First-principles data

| Formula | Symmetry | Theory | Magnetisation μ0M in r2SCAN [T] |
|---|---|---|---|
| Ta2FeAl3 | P63/mmc | r²SCAN | 0.00 |